Simulation summary

[r2SCAN+U] RaCrF₄ (space group I4/mcm): formation enthalpy = -3.40 eV/atom
[r2SCAN] Au₃Pb (space group Pm3̄m), fixed Pd₃Pb cell: D(E) averaged from about 0.2 eV below to about 0.2 eV above E_F = 0.312 states/eV per atom
[r2SCAN] InO(OH) (indium oxide hydroxide) (space group Pmn2₁): mass density = 6.12 g/cc, E_hull (compound itself excluded from the hull) = -3 meV atom⁻¹ [experiment: density = 6.25 g/cm³ (X-ray density)]
[r2SCAN] Sr2CoN2 (space group I4/mmm): mass density = 4.70 g/cc, atomization energy per atom = 4.26 eV/atom